First-principles data

According to PBEsol+SOC, PrLi2In [Fm-3m] has a net spin moment of 0.54 Bohr magnetons per atom.